DFT results

Formula; Space group; Method; Result
titanium niobium phosphide TiNbP; Pnma; r²SCAN; "shear modulus 119 GPa; Young's modulus 296 GPa; Poisson ratio 0.24; density 6.34 g/cm³; hydrostatic bulk modulus 192 GPa; universal anisotropy index 0.23"
LaIr2CdBi2 intermetallic; P-4m2; GGA-PBEsol; "shear modulus 26 GPa; Young's modulus 71 GPa"
AuCr2Te4; Fd-3m; r²SCAN+rVV10; "shear modulus 17.2 GPa; Young's modulus 47.4 GPa; Poisson ratio 0.38; density 7.34 g/cm³; hydrostatic bulk modulus 66.4 GPa; universal anisotropy index 0.02"
AgPS2; R-3; r²SCAN; "shear modulus 13.2 GPa; Young's modulus 35.0 GPa; Poisson ratio 0.33; density 3.95 g/cm³; hydrostatic bulk modulus 28.4 GPa; universal anisotropy index 2.0"
Cu2GeO3; Cc; r²SCAN; "shear modulus 23.6 GPa; Young's modulus 64.6 GPa; Poisson ratio 0.37; density 5.52 g/cm³; hydrostatic bulk modulus 72.8 GPa; universal anisotropy index 2.1"
zirconium cobalt nickel arsenide Zr4CoNiAs2; Pm; r²SCAN; "shear modulus 83.1 GPa; Young's modulus 209 GPa; Poisson ratio 0.26; density 7.42 g/cm³; hydrostatic bulk modulus 144 GPa; universal anisotropy index 0.29"
Ba4Eu4Zn3PtO15; P63mc; r²SCAN; "shear modulus 54 GPa; Young's modulus 138 GPa"
SrAgIn3 intermetallic; I4mm; r²SCAN; "shear modulus 19.9 GPa; Young's modulus 52.4 GPa; Poisson ratio 0.32; density 6.71 g/cm³; hydrostatic bulk modulus 47.6 GPa; universal anisotropy index 0.48"